According to DFT-r2SCAN, SrInAl (Pnma, no. 62) has a R(450 nm) of 60 %, a R(550 nm) of 63 %, a R(633 nm) of 57 % and a R(650 nm) of 56 %.